1. skutterudite IrAs3, temp. 600 K: r2SCAN lattice contribution to thermal conductivity in the isotopically pure limit 12 W/(m·K), ρc_v 2.10 MJ/(m³ K), heat-capacity-weighted anharmonic linewidth (% of frequency) 0.49, 100 × F_cubic/F_harmonic at classical thermal displacements 16